Computed values

Rb2FeF4 in I4/mmm, tetragonal by r2SCAN+U => E_above_hull 0.0 meV per atom, volumetric mass density 4.13 g cm⁻³
TlSrCrF6 in Imma, orthorhombic by r2SCAN+U => E_above_hull 36 meV per atom, volumetric mass density 5.14 g cm⁻³, heat of formation with spin-orbit effects included -3.177 eV atom⁻¹
ZnPd3O6 in Cmmm, orthorhombic by r2SCAN => E_above_hull 0.0 meV per atom, E_coh per atom 3.85 eV atom⁻¹, volumetric mass density 7.28 g cm⁻³
Tl3AsBr6 in P21/c by r2SCAN+rVV10 => E_above_hull 26 meV per atom, E_coh per atom 2.65 eV atom⁻¹, volumetric mass density 5.94 g cm⁻³, heat of formation with spin-orbit effects included -0.693 eV atom⁻¹
SrInPuBr6 in P-31c, trigonal by r2SCAN+rVV10 => E_above_hull 57 meV per atom, E_coh per atom 3.69 eV atom⁻¹, volumetric mass density 4.53 g cm⁻³, heat of formation with spin-orbit effects included -1.761 eV atom⁻¹
Na3SnSi3O9F in C2/m, monoclinic by r2SCAN => E_above_hull 0.0 meV per atom, E_coh per atom 5.44 eV atom⁻¹, volumetric mass density 3.23 g cm⁻³, heat of formation with spin-orbit effects included -2.675 eV atom⁻¹
Gd3Si2O6Cl5 in C2/m by r2SCAN => E_above_hull 2 meV per atom, E_coh per atom 5.86 eV atom⁻¹, volumetric mass density 4.16 g cm⁻³
Rb6OTe2 in P-3m1, trigonal by r2SCAN+rVV10 => E_above_hull 0.0 meV per atom, E_coh per atom 2.64 eV atom⁻¹, volumetric mass density 4.00 g cm⁻³, heat of formation with spin-orbit effects included -1.212 eV atom⁻¹
CsBiS2 in R-3m by r2SCAN+rVV10 => E_above_hull 0.0 meV per atom, E_coh per atom 3.30 eV atom⁻¹, volumetric mass density 5.60 g cm⁻³, heat of formation with spin-orbit effects included -0.847 eV atom⁻¹
Cs2Mo3O(PO4)(P2O7)2 in P21/m by r2SCAN+U => E_above_hull 6 meV per atom, volumetric mass density 3.76 g cm⁻³
Tl2PaU2S6 in C2/m, monoclinic by r2SCAN+rVV10 => E_above_hull 73 meV per atom, E_coh per atom 5.28 eV atom⁻¹, volumetric mass density 6.82 g cm⁻³, heat of formation with spin-orbit effects included -1.417 eV atom⁻¹
MgFe3Cr8O16 in P-4m2, tetragonal by r2SCAN+U => E_above_hull 0.0 meV per atom, volumetric mass density 4.87 g cm⁻³
C13H13N4O7P in P-1 by r2SCAN+rVV10 => E_above_hull 510 meV per atom, E_coh per atom 4.75 eV atom⁻¹, volumetric mass density 1.68 g cm⁻³
C10H10ClNO4 in P2_1/m, monoclinic by r2SCAN+rVV10 => E_above_hull 229 meV per atom, E_coh per atom 4.92 eV atom⁻¹, volumetric mass density 1.63 g cm⁻³
C22H34Al2N2 in P-1 by r2SCAN+rVV10 => E_above_hull 208 meV per atom, E_coh per atom 4.52 eV atom⁻¹, volumetric mass density 1.15 g cm⁻³
NaAuSiH6 in P1 by r2SCAN+rVV10 => E_above_hull 72 meV per atom, E_coh per atom 2.67 eV atom⁻¹, volumetric mass density 3.31 g cm⁻³, heat of formation with spin-orbit effects included -0.026 eV atom⁻¹